Calculated properties

r²SCAN predicts that rhombohedral Nb₆Ru₇ in R-3m, rhombohedral has a volume of the unit cell (hexagonal axes) of 617.9 Å³ and a number of formula units Z of 3.
PET-OMat-S (machine-learned potential) predicts that Ag2In2Bi in P3m1 has a volume of the unit cell (Z = 2) of 255.6 Å³.
SevenNet-0+D3(BJ) (machine-learned potential) gives monoclinic MgZnCd₂S₂Se₂ in Pm, monoclinic a volume of the unit cell of 196.8 Å³ and a number of formula units Z of 1.
HSE predicts that monoclinic BaCu₇HgIn₇O₁₆ in C2/m, monoclinic has a volume of the unit cell of 931.8 Å³ and a number of formula units Z of 2.
r²SCAN gives trigonal Ti₂Rh₃Zn in P-3m1, trigonal a volume of the unit cell (12 atoms) of 170.2 Å³.
GGA-PBE gives trigonal Ga₃AlP₄ in P3m1, trigonal a volume of the unit cell of 166.8 Å³ and a number of formula units Z of 1.
r²SCAN predicts that Fr2ScInI6 in Fm-3m has a volume of the unit cell (Z = 4) of 1904 Å³.
mBEEF predicts that orthorhombic NbRuO₄ in Cmmm, orthorhombic has a volume of the unit cell (Z = 2) of 133.9 Å³.
r2SCAN+rVV10 predicts that TlH2I3 in C2/c has a volume of the unit cell (24 atoms) of 744.0 Å³.
DFT-LDA predicts that trigonal CsHgInCl₆ in P312, trigonal has a volume of the unit cell (9 atoms) of 287.4 Å³.
r²SCAN gives orthorhombic HfO₂ in Pmn2₁, orthorhombic a volume of the unit cell (Z = 2) of 66.90 Å³.
HSE gives rock salt LaN a volume of the unit cell (Z = 4) of 147.9 Å³.
GGA-PBEsol gives hexagonal Hf₃RhAu₂Al₃ in P-62m, hexagonal a volume of the unit cell (Z = 1) of 156.4 Å³ and a volume per atom of 17.38 Å³.
PET-MAD-S 1.6 (machine-learned potential) gives tetragonal Hf₅Pt₃ in P-4m2, tetragonal a volume of the unit cell (8 atoms) of 148.1 Å³.
r²SCAN predicts that monoclinic Sc₃Bi₂Te in C2/m, monoclinic has a volume of the unit cell (Z = 2) of 319.2 Å³.
r2SCAN+rVV10 gives monoclinic InAtBr₂ in C2/m, monoclinic a volume of the unit cell of 559.2 Å³ and a number of formula units Z of 4.
r²SCAN gives tetragonal Ge₂STe in P4/mmm, tetragonal a volume of the unit cell of 93.58 Å³, a number of formula units Z of 1 and a volume per atom of 23.39 Å³.
rVV10 predicts that monoclinic In₂Te₂BrI in Cm, monoclinic has a volume of the unit cell (12 atoms) of 451.7 Å³ and a volume per atom of 37.64 Å³.
SevenNet-0 (machine-learned potential) predicts that RbK2TeF in P4/mmm has a volume of the unit cell of 155.8 Å³ and a number of atoms in the cell of 5.
r2SCAN+rVV10 predicts that tetragonal Cs₂BeMn₂Se₄ in P4₂/nnm, tetragonal has a volume of the unit cell of 505.8 Å³, a number of atoms in the cell of 18 and a volume per atom of 28.10 Å³.
HSE12s predicts that monoclinic VTaNbC₃ in C2, monoclinic has a volume of the unit cell (12 atoms) of 123.3 Å³.
DFT-LDA predicts that tetragonal CdZnTe₂ in P-4m2, tetragonal has a volume of the unit cell of 236.5 Å³ and a number of formula units Z of 2.
LDA+U gives cubic Pb₃InO in Pm-3m, cubic a volume of the unit cell (5 atoms) of 119.8 Å³.
rev-vdW-DF2 gives monoclinic In₃GaTe₁₀ in Cm, monoclinic a volume of the unit cell of 953.7 Å³ and a number of formula units Z of 2.